Formula & Functional & Remark & Conduction band step from AlP to GaP [eV] \\
\hline
film of F$\bar{4}$3m GaP(100) on F$\bar{4}$3m AlP(100), coincidence cell 2 & r²SCAN+rVV10 with HSE06 band edges & this method missed its lab check & 0.62 \\